Calculated properties

1. La3CoAlS7 (P6_3): r²SCAN elastic compliance sum S11 + S12 at 0 K 13.3 1/TPa, 0 K compliance matrix element S13 -9.43 1/TPa, 0 K compliance matrix element S33 28.8 1/TPa